crystal  symmetry  system  method  remark  result
C7H8N4Te  P21  -1% biaxial strain in the (010) plane  r2SCAN+D3(BJ)  doubtful  direction-averaged hole mass mh (harmonic mean) 3.884 mₑ
MoSeTe  Pm, monoclinic  -  vdW-DF3-opt1  -  direction-averaged hole mass mh (harmonic mean) 1.306 mₑ
AgAlSnTe4  I-4, tetragonal  -  TASK  -  direction-averaged hole mass mh (harmonic mean) 0.315 mₑ
C2N4O4S3  C2/c, monoclinic  -  r2SCAN+D3(BJ)  -  direction-averaged hole mass mh (harmonic mean) 3.284 mₑ
Li2BaHfO4  I-42m, tetragonal  -  DFT-r2SCAN  -  direction-averaged hole mass mh (harmonic mean) 1.448 mₑ
xenotime-type GdAsO4  -  -  HISS  doubtful  direction-averaged hole mass mh (harmonic mean) 1.843 mₑ
Lu6O6SeS2  P-31m, trigonal  -  DFT-r2SCAN  -  direction-averaged hole mass mh (harmonic mean) 0.790 mₑ; G_Hill 74.32 GPa; Young's modulus E in the Hill approximation 188.0 GPa; C11 224.1 GPa; C12 95.64 GPa
Pb6Cd4Se4TeS5  Pm, monoclinic  -  TASK  -  direction-averaged hole mass mh (harmonic mean) 0.326 mₑ
SrCl4  P-1, triclinic  -  DFT-PBEsol  doubtful  direction-averaged hole mass mh (harmonic mean) 2.501 mₑ
Rb2InGaAs2O  Cm, monoclinic  3 GPa  DFT-r2SCAN  -  direction-averaged hole mass mh (harmonic mean) 0.439 mₑ
Zn3Al2O6  R3m  -  DFT-PBEsol  -  direction-averaged hole mass mh (harmonic mean) 1.268 mₑ
Na10AsPO8Te2  P-4m2, tetragonal  -  DFT-r2SCAN  doubtful  direction-averaged hole mass mh (harmonic mean) 1.839 mₑ
C6H5AsO3  P2_1/m, monoclinic  1 GPa  r2SCAN+D3(BJ)  doubtful  direction-averaged hole mass mh (harmonic mean) 3.000 mₑ
InSiTe3  R-3, rhombohedral  -  vdW-DF3-opt1  doubtful  direction-averaged hole mass mh (harmonic mean) 0.386 mₑ
KVSe2  P6_3/mmc, hexagonal  -  WC  -  direction-averaged hole mass mh (harmonic mean) 0.987 mₑ
C6H6N2OTe2  P2_1, monoclinic  -  revTPSS  -  direction-averaged hole mass mh (harmonic mean) 1.771 mₑ
LuGe2TaO8  I-4, tetragonal  -  DFT-HSE06  doubtful  direction-averaged hole mass mh (harmonic mean) 1.400 mₑ
Na2WO2F4  C2/m, monoclinic  -  DFT-HSE06  doubtful  direction-averaged hole mass mh (harmonic mean) 2.975 mₑ
Rb2KTlI4  P2/m, monoclinic  -  DFT-PBEsol  doubtful  direction-averaged hole mass mh (harmonic mean) 1.544 mₑ
TlInB2O6  R-3  -2% biaxial strain in the (11-20) plane  DFT-PBEsol  -  direction-averaged hole mass mh (harmonic mean) 1.311 mₑ; strain-induced change in total energy 6.653 meV per atom; ⟨σ∥⟩ (tension positive) -4.733 GPa
CuH  P6_3mc, hexagonal  +1.2% equibiaxial strain in (0001)  DFT-PBEsol  -  direction-averaged hole mass mh (harmonic mean) 0.447 mₑ; strain-induced change in total energy 0.882 meV per atom; ⟨σ∥⟩ (tension positive) 1.700 GPa
Cd2Mg3ZnO6  P1, triclinic  -  DFT-HSE06  doubtful  direction-averaged hole mass mh (harmonic mean) 1.126 mₑ
Y2H2SOSe2  Pm, monoclinic  -  mTASK  doubtful  direction-averaged hole mass mh (harmonic mean) 0.718 mₑ
Hf2ZrSSe5  Cm, monoclinic  -  r2SCAN+D3(BJ)  -  direction-averaged hole mass mh (harmonic mean) 0.594 mₑ; maximum zone-centre phonon frequency ω_max of the modelled cell 294.4 1/cm; energy of mixing ΔE_mix (reference states: Zr3SSe5 and Hf3SSe5, both in space group P31m) 0.388 meV per atom
Bi2Sc2STe5  R3m, rhombohedral  -  r2SCAN+rVV10  -  direction-averaged hole mass mh (harmonic mean) 0.553 mₑ
ZrPbS3Se  Cmc2_1, orthorhombic  -  HSE06+D3(BJ)  -  direction-averaged hole mass mh (harmonic mean) 0.437 mₑ
Rb2Pt3Te4  Fmmm  -  mTASK  -  direction-averaged hole mass mh (harmonic mean) 0.508 mₑ
Ga3AlP2SbAs  P1, triclinic  4 GPa  DFT-PBEsol  -  direction-averaged hole mass mh (harmonic mean) 0.172 mₑ
MgIn2SiN4  I-42m, tetragonal  +2.4% equibiaxial strain in (001)  MS0  -  direction-averaged hole mass mh (harmonic mean) 0.857 mₑ
C7H5N3O6  P-1, triclinic  -  HSE06+D3  doubtful  direction-averaged hole mass mh (harmonic mean) 6.015 mₑ
Pb3CdSSe3  Imm2, orthorhombic  two-dimensional structure, 2 monolayers  optB88-vdW  -  direction-averaged hole mass mh (harmonic mean) 0.224 mₑ
Ba2SrHf3O9  P-3m1, trigonal  -  OFR2  -  direction-averaged hole mass mh (harmonic mean) 1.234 mₑ